First-principles data

compound & space group & method & result \\
\hline
triclinic CsSrTiI$_{6}$ & No. 1 & r2SCAN+U+rVV10 & conduction-band effective mass at 6° to the b direction 3.7 m0; m$_{e}$* at 2° from a 9.0 m0; electron effective mass at 6° from the normal to the ab plane 27 m0 \\
orthorhombic PmBr$_{2}$Cl & No. 63 & r2SCAN+rVV10 & m$_{e}$* along b 1.2 m0; electron effective mass along a 1.2 m0; electron effective mass along c 1.5 m0 \\
rhombohedral Ni$_{2}$ScSbO$_{6}$ & No. 146 & r2SCAN+U & m$_{e}$* in the ab plane 0.48 m0; electron effective mass along c 0.53 m0 \\
monoclinic LaU$_{2}$O$_{7}$ & No. 11 & r2SCAN+U & m$_{e}$* along b 2.6 m0; electron effective mass along a 4.8 m0 \\